First-principles data

1. AlAsSiSe (P3m1): HSE06+D3 unit cell volume 97.17 Å³, number of atoms in the cell 4, volume per atom 24.29 Å³
2. Sc2AuSi2 (P4/mbm): r²SCAN unit cell volume (Z = 2) 174.3 Å³